Computed values

CrCoTe (Cmcm), at 4 GPa by PBEsol+DMFT => electronic heat capacity coefficient γ 5.559 mJ/(mol K²)